Computed values

formula & symmetry & theory & unit cell volume (Z = 4) [Å³] & volume per atom [Å³] \\
\hline
Cs3BP2 & C2/c, #15 & HSE06+D3 & 828.7 & 34.53 \\